Calculated properties

With DFT-PBEsol, we obtain for Zn$_4$S$_3$Se (Cm, no. 8) a unit cell volume of 320.2 Å³ and a number of formula units Z of 2.

Calculations on RhSi (P2$_1$/c, no. 14) with r²SCAN+D3 yield a unit cell volume of 103.5 Å³ and a number of formula units Z of 4.